PbSr<sub>2</sub>S<sub>3</sub> in P-3m1, No. 164 | r2SCAN+SOC | electron effective mass m*: 0.39 m_e
MoMnF<sub>5</sub> in C2/c, No. 15 | r2SCAN+U | electron effective mass m*: 1.10 m_e